formula; symmetry; theory; K_0 [GPa]
CaBr2F8; P4/mcc; r²SCAN+rVV10; 20